Crystal	Symmetry	Method	CIELAB lightness	CIE 1976 a* coordinate	Color parameter b*	Metric chroma C*_ab
TaNiIrPt	I-4m2, tetragonal	DFT (r2SCAN)	76	1	-6	6
BaMgPd2In4	Amm2	DFT (r2SCAN)	82	0.00	3	3